With r2SCAN+rVV10, we obtain for C$_{10}$H$_{10}$CoN$_4$O$_4$ [P2$_1$/c] a shear modulus of 14.8 GPa, a Young's modulus of 38.9 GPa, a Poisson ratio of 0.32, a density of 2.10 g/cm³, a hydrostatic bulk modulus of 30.3 GPa and a universal anisotropy index of 2.6. Calculations on a neutral hafnium-site vacancy (site 2 of 2) in Hf$_3$TaFe$_4$ [P4/mmm] (32-atom cell, from the pure elements) with optB88-vdW (remark: doubtful: it includes the strain energy of another functional's geometry) yield a formation energy of 3.7 eV. With r2SCAN with spin–orbit coupling, we obtain for holes in the valence band of Cu$_2$BeSnS$_4$ [I$\bar{4}$2m] (remark: The undoped crystal's own electrons and holes change the coefficient by 10 μV/K or more up to 10¹⁹ per cm³ at 600 K and up to 10²⁰ at 900 K, and the second set's often at heavier doping and lower temperature too. Those values, of which some even have their sign reversed, hang on the gap, and on giving electrons and holes the same relaxation time. r2SCAN usually makes a gap too narrow. HSE06 gives these bands a gap of 1.16 eV) a Seebeck coefficient at 300 K (doping 1e+18 per cm³) of 540 μV/K, a Seebeck coefficient at 300 K (doping 1e+19 per cm³) of 346 μV/K, a Seebeck coefficient at 300 K (doping 1e+20 per cm³) of 166 μV/K and a Seebeck coefficient at 300 K (doping 1e+21 per cm³) of 60 μV/K. With r2SCAN+rVV10, we obtain for CaSn$_2$P$_2$ [R$\bar{3}$m] an elastic constant (C11) of 119 GPa, an elastic constant (C12) of 38.0 GPa, an elastic constant (C13) of 30.0 GPa, an elastic constant (C33) of 67.2 GPa, an elastic constant (C44) of 51.1 GPa and an elastic constant (C14) of -21.6 GPa. Calculations on the (110) Sm$_4$MgRh surface [F$\bar{4}$3m] with r2SCAN meta-GGA yield a surface energy of 1.1 J/m2. Calculations on a film of tetragonal Ti$_4$O$_5$(101) on rhombohedral Sb$_2$Te$_3$(0001) with r2SCAN+rVV10 yield a shortest distance across of 2.68 Å and an interface dipole of -1.04 eV. Calculations on the (100) surface of CaFe8As24 [Pm-3] with r2SCAN meta-GGA yield a surface energy of 0.9 J/m2. With HSE06 hybrid DFT, we obtain for a neutral Ge-on-Ni antisite (site 2 of 3) in Ru3Pd2Ni3Ge8 [Pm] (32-atom cell) a density of states within about 0.4 eV of the Fermi level of 0.245 states/eV per atom.